DFT results

crystal; symmetry; functional; remark; total magnetic moment per atom [μ_B/atom]
tetragonal Ho2MgGe2; P4/mbm; r2SCAN meta-GGA; 4f moments left out; 0.0
trigonal Ba3Fe2TiO9; P-3m1; r2SCAN+U; -; 0.2